Calculated properties

## PtNiSi (P3m1)
r²SCAN results
formation energy per atom: -0.5 eV/atom